Calculations on BaS8 (C2) with Slack's formula on r2SCAN's elastic constants yield a κL (Slack, 300 K) of 0.6 W/mK.